First-principles data

When Cs2FeCl4 [I4/mmm] is calculated with HSE06, the highest Fe on-site moment magnitude within atom-centered spheres is 3.60 Bohr magnetons. We ran HSE06 on Tl2CuI2Cl2 [I4/mmm] and found that its highest Cu on-site moment magnitude within atom-centered spheres is 0.56 Bohr magnetons. We ran HSE06 on Mn6OF11 [Amm2] and found that its highest Mn on-site moment magnitude within atom-centered spheres is 4.25 Bohr magnetons and its highest O on-site moment magnitude within atom-centered spheres is 0.15 Bohr magnetons. When Mg6NiMnO8 [P4/mmm] is calculated with HSE06, the highest Mn on-site moment magnitude within atom-centered spheres is 4.16 Bohr magnetons and the highest Ni on-site moment magnitude within atom-centered spheres is 1.69 Bohr magnetons. We ran HSE06 on CeYN2 [R-3m] and found that its highest Ce on-site moment magnitude within atom-centered spheres is 0.85 Bohr magnetons. When Ra2MoF8 [C2/m] is calculated with HSE06, the highest Mo on-site moment magnitude within atom-centered spheres is 1.08 Bohr magnetons. We ran HSE06 on Fe5W(PO4)6 [P1] and found that its highest Fe on-site moment magnitude within atom-centered spheres is 4.07 Bohr magnetons and its highest W on-site moment magnitude within atom-centered spheres is 0.42 Bohr magnetons. When La4Os6O19 [I23] is calculated with HSE06, the highest Os on-site moment magnitude within atom-centered spheres is 0.71 Bohr magnetons. When Mg30CoTiO32 [P4/mmm] is calculated with HSE06, the highest Co on-site moment magnitude within atom-centered spheres is 1.87 Bohr magnetons and the highest Ti on-site moment magnitude within atom-centered spheres is 0.68 Bohr magnetons. When InGaVF6 [P312] is calculated with HSE06, the highest V on-site moment magnitude within atom-centered spheres is 2.29 Bohr magnetons. When Li2MnI4 [I-42m] is calculated with HSE06, the highest Mn on-site moment magnitude within atom-centered spheres is 4.52 Bohr magnetons. When VBr2·2H2O [C2/m] is calculated with HSE06, the highest V on-site moment magnitude within atom-centered spheres is 2.25 Bohr magnetons. We ran HSE06 on K2PaCl4F2 [C2/m] and found that its highest Pa on-site moment magnitude within atom-centered spheres is 0.76 Bohr magnetons. When CsAg2SnCl8 [P-1] is calculated with HSE06, the highest Ag on-site moment magnitude within atom-centered spheres is 0.18 Bohr magnetons and the highest Cl on-site moment magnitude within atom-centered spheres is 0.16 Bohr magnetons. When Co(SO4)2 [P1] is calculated with HSE06, the highest Co on-site moment magnitude within atom-centered spheres is 3.11 Bohr magnetons and the highest O on-site moment magnitude within atom-centered spheres is 0.48 Bohr magnetons. When Y3In3TiTe8 [R-3m] is calculated with HSE06, the highest Ti on-site moment magnitude within atom-centered spheres is 0.88 Bohr magnetons. We ran HSE06 on CoPaF6 [R-3] and found that its highest Co on-site moment magnitude within atom-centered spheres is 2.66 Bohr magnetons and its highest Pa on-site moment magnitude within atom-centered spheres is 0.81 Bohr magnetons. We ran HSE06 on NaBaPdF6 [C2] and found that its highest Pd on-site moment magnitude within atom-centered spheres is 0.62 Bohr magnetons and its highest F on-site moment magnitude within atom-centered spheres is 0.11 Bohr magnetons. We ran HSE06 on CeDy2TmN4 [P2/m] (remark: 4f moments left out) and found that its highest Ce on-site moment magnitude within atom-centered spheres is 0.73 Bohr magnetons. We ran HSE06 on Rb2UTa3O12 [R-3m] and found that its highest O on-site moment magnitude within atom-centered spheres is 0.13 Bohr magnetons. When Fe7O4(PO4)4 [P-1] is calculated with HSE06, the highest Fe on-site moment magnitude within atom-centered spheres is 4.07 Bohr magnetons and the highest O on-site moment magnitude within atom-centered spheres is 0.10 Bohr magnetons. When FeRhF6 [R-3] is calculated with HSE06, the highest Fe on-site moment magnitude within atom-centered spheres is 4.12 Bohr magnetons. We ran HSE06 on Fe2PdO5 [C2/c] and found that its highest Fe on-site moment magnitude within atom-centered spheres is 3.88 Bohr magnetons. We ran HSE06 on RhSn4S8 [R-3m] and found that its highest Rh on-site moment magnitude within atom-centered spheres is 0.65 Bohr magnetons. When (NH4)2Cu2P6O18·8H2O [P-1] is calculated with HSE06, the highest Cu on-site moment magnitude within atom-centered spheres is 0.81 Bohr magnetons. When h-ErMnO3 is calculated with HSE06 (remark: 4f moments left out), the highest Mn on-site moment magnitude within atom-centered spheres is 3.26 Bohr magnetons. In experiments on it, the ordered moment is 3.5 μB (hexagonal YMnO3 type, for Mn, neutron diffraction). When Rb(O2)3 [C2/c] is calculated with HSE06, the highest O on-site moment magnitude within atom-centered spheres is 0.51 Bohr magnetons. When NiCl3 [P312] is calculated with HSE06, the highest Ni on-site moment magnitude within atom-centered spheres is 1.67 Bohr magnetons. When HgRhF6 [R-3] is calculated with HSE06, the highest Rh on-site moment magnitude within atom-centered spheres is 0.63 Bohr magnetons. We ran HSE06 on Sr2UZrO6 [P2_1/c] and found that its highest U on-site moment magnitude within atom-centered spheres is 1.66 Bohr magnetons. When Tl2AuCl4 [P4/mmm] is calculated with HSE06, the highest Au on-site moment magnitude within atom-centered spheres is 0.44 Bohr magnetons and the highest Cl on-site moment magnitude within atom-centered spheres is 0.11 Bohr magnetons. We ran HSE06 on Y4Cu7O16 [P-1] and found that its highest Cu on-site moment magnitude within atom-centered spheres is 0.70 Bohr magnetons.